CuIn5S8 (C2) | DFT-r2SCAN | electron DOS effective mass: 0.19 m₀ | conduction-band effective DOS at 300 K: 2.1e+18 cm⁻³ | ΔE to next CB: 1.00 eV | hole effective mass: 1.5 m₀ | density-of-states mass m$_{d}$* for holes: 3.4 m₀ | valence-band effective DOS at 300 K: 1.5e+20 cm⁻³
MnFeRh$_{6}$ (P4/mmm) | DFT-r2SCAN | L*: 89 | CIELAB a* (+ red, − green): 0.00 | b* coordinate in CIELAB colour space: 3 | chroma in the CIE L*a*b* colour space: 3
K2Pm2ZrS6 (C2/m) | r²SCAN+rVV10 | principal EFG component V$_{zz}$ at the K site: -1.57 ×10²¹ V/m² | asymmetry parameter of the electric field gradient at K: 0.16 | K quadrupolar coupling magnitude: 2.29 MHz | highest K NQR frequency: 1.15 MHz | principal EFG component V$_{zz}$ at the Zr site: -1.38 ×10²¹ V/m² | asymmetry parameter of the electric field gradient at Zr: 0.17
AlTaBr$_{8}$ (Cmcm) | DD-r²SCANH with spin-orbit coupling | calculated band gap: 3.98 eV
Na$_{2}$Ti$_{2}$Sb$_{2}$O (I4/mmm) | DFT-HSE06 | enthalpy of formation: -1.20 eV/atom
La$_{2}$SnCl$_{2}$ (P-3m1) | r²SCAN+rVV10 | calculated min. direct gap (incl. SOC): 0.83 eV
Pd$_{9}$CuAu$_{2}$ (P4/mmm) | DFT-r2SCAN | DOS spin polarization at E$_{F}$: -6 %
HoTiGe (P4/nmm) | DFT-r2SCAN | L*: 74 | CIELAB a* (+ red, − green): 2 | b* coordinate in CIELAB colour space: -5 | chroma in the CIE L*a*b* colour space: 5
Ni$_{2}$SiO$_{4}$ spinel | Hartree-Fock | min. optical phonon freq. at Γ (imag. as negative): 163.4 cm-1
SiO$_{2}$(110) (I-42d) on tetragonal BaTe$_{3}$(001) | r²SCAN+rVV10 | closest atomic contact across the interface: 2.36 Å
W$_{2}$P$_{3}$ (P6$_{3}$/mmc) | vdW-DF-cx | atomic volume: 15.6 A^3/atom
V$_{3}$O$_{7}$ (I4/mmm) | DFT-r2SCAN (remark: the magnetic order is undecided) | net magnetic moment μ: 0.10 μ_B/atom
amorphous Sb$_{46}$Se$_{54}$ | r²SCAN with HSE06's shift (remark: a learned potential made the glass; this method failed a lab check: Tauc gap, between like materials) | calculated optical band gap (Tauc): 1.009 eV
RbNiO$_{6}$I (P312) | DFT-PBEsol (remark: doubtful) | low-frequency dielectric constant: 8.3
Ge–Zn$_{0.375}$Cd$_{0.625}$S$_{0.625}$Se$_{0.375}$ heterointerface, strained to GaAs (110) | HSE06 + spin-orbit coupling | VBO (Ge relative to Zn$_{0.375}$Cd$_{0.625}$S$_{0.625}$Se$_{0.375}$): 1.642 eV | calculated E$_{g}$(Ge): 0.711 eV | calculated E$_{g}$(Zn$_{0.375}$Cd$_{0.625}$S$_{0.625}$Se$_{0.375}$): 2.031 eV
Y2Ni3AuSi4 (P-4m2) | DFT-r2SCAN | DOS at the Fermi level: 0.36 per eV per atom
SrSi$_{2}$ (P-3m1), spin-orbit: if heavy | r²SCAN with the coupling to phonons | Sommerfeld coefficient γ (r2SCAN, SOC-corrected where applicable): 1.46 mJ/(mol K²)
V$_{5}$Ru$_{6}$Si (P2/m) | DFT-r2SCAN | net magnetic moment μ: 0.00 μ_B/atom
monoclinic NbAs$_{2}$(001) on orthorhombic KO(111) | r²SCAN+rVV10 (remark: this method failed a lab check: work of separation) | interfacial work of separation: 0.56 J m-2
PdCu$_{4}$ (P4$_{2}$/m), +2.4% (001) biaxial strain | PET-MAD-S 1.6 (machine-learned potential) | E$_{strained}$ − E$_{unstrained}$: 4.102 meV per atom | mean biaxial stress (tension positive): 2.104 GPa
TlTaS$_{3}$ (Pnma), temperature: 600, bands: hse06, carriers: electrons, doping: 19 | strained cells' stresses (r²SCAN+rVV10) | longitudinal elastic stiffness given to AMSET: 67 GPa
Pd$_{3}$Ir deposited on amorphous HfO$_{2}$ | r²SCAN with HSE06 band edges (remark: a learned potential made the glass; doubtful) | Φ$_{Bp}$: 3.061 eV
Y$_{2}$PdGa$_{6}$ (Fm-3m) | DFT-r2SCAN | abs. cross section per particle volume (small sphere in water, 400–700 nm): 12 μm²/μm³ | abs. cross section per particle volume (small sphere in water, 700–1350 nm): 4.2 μm²/μm³
BaZr(BO$_{3}$)$_{2}$ (R-3c) | DFT-r2SCAN | B/G ratio: 2.72 | speed of sound (longitudinal): 5.77 km s⁻¹ | transverse sound velocity: 2.86 km s⁻¹ | mean sound velocity v$_{m}$: 3.21 km s⁻¹ | T$_{D}$: 405 K | minimal lattice thermal conductivity (k$_{min}$): 1.1 W m⁻¹ K⁻¹
FeIr3 (P4/mmm) | DFT-r2SCAN | unscreened plasma frequency: 5.46 eV | rms band velocity at the Fermi level: 4.54 ×10⁵ m/s | ρ$_{0}$ × λ: 8.24 ×10⁻¹⁶ Ω m² | lowest plasma frequency ω$_{p}$: 4.53 eV | largest principal plasma frequency: 5.86 eV | best-axis ρλ: 7.33 ×10⁻¹⁶ Ω m²
LaBi (Fm-3m), holes | r²SCAN + spin-orbit coupling (remark: The undoped crystal's own electrons and holes change the coefficient by 10 μV/K or more up to 10²⁰ per cm³ at 300 K, up to 10²⁰ at 600 K and up to 10²¹ at 900 K, and the second set's often at heavier doping and lower temperature too. Those values, of which some even have their sign reversed, hang on the overlap, and on giving electrons and holes the same relaxation time. r2SCAN can close a real gap. HSE06 gives these bands no gap) | Seebeck coefficient at 600 K and a carrier concentration of 1e+18 cm⁻³: -17 uV/K | Seebeck coefficient at 600 K and a carrier concentration of 1e+19 cm⁻³: -17 uV/K | Seebeck coefficient at 600 K and a carrier concentration of 1e+20 cm⁻³: -13 uV/K | Seebeck coefficient at 600 K and a carrier concentration of 1e+21 cm⁻³: 50 uV/K
YFe$_{3}$Ge$_{2}$ (P6$_{3}$/mmc) | DFT-r2SCAN | bandwidth of hyperbolic dispersion: 0.00 eV | average interband ε₂ between 800 and 2500 nm: 33
Ag2BiInS4 (Pmn21), at 300 K | r²SCAN+rVV10 | median group speed of heat-carrying modes in the direction of best heat conduction: 1.0 km s⁻¹ | median relaxation time τ of the heat carriers in the direction of maximum thermal conductivity: 2.6 ps
chalcopyrite LiAlTe$_{2}$ | DFT-HSE06 | calculated minimum direct energy gap: 3.09 eV | calculated E$_{g}$ (with SOC): 2.85 eV
Cs$_{2}$Zn$_{2}$PuTe$_{4}$ (C2/m) | r²SCAN+rVV10 | net magnetic moment μ: 0.62 μ_B/atom
ZrFe$_{5}$Al$_{7}$ (Imm2) | DFT-r2SCAN | magnetization: 0.65 T | DOS spin polarization at E$_{F}$: -16 %
AgHg$_{2}$GaS$_{4}$ (I-42m), free holes | r²SCAN + spin-orbit coupling (remark: The undoped crystal's own electrons and holes change the coefficient by 10 μV/K or more up to 10¹⁸ per cm³ at 600 K and up to 10¹⁹ at 900 K, and the second set's often at heavier doping and lower temperature too. Those values, of which some even have their sign reversed, hang on the gap, and on giving electrons and holes the same relaxation time. r2SCAN usually makes a gap too narrow. HSE06 gives these bands a gap of 1.20 eV) | Seebeck coefficient at 900 K and a carrier concentration of 1e+18 cm⁻³: -194 uV/K | Seebeck coefficient at 900 K and a carrier concentration of 1e+19 cm⁻³: 255 uV/K | Seebeck coefficient at 900 K and a carrier concentration of 1e+20 cm⁻³: 371 uV/K | Seebeck coefficient at 900 K and a carrier concentration of 1e+21 cm⁻³: 190 uV/K